Simulation summary

We ran r2SCAN on rhombohedral Sr5Pt2Ag2Sb4Cl2 (R-3m) and found that its unit cell volume (hexagonal axes, Z = 3) is 1260 Å³.
When rhombohedral CaSc2Ni9 (R-3m) is calculated with r2SCAN, the unit cell volume (hexagonal axes, Z = 3) is 478.1 Å³.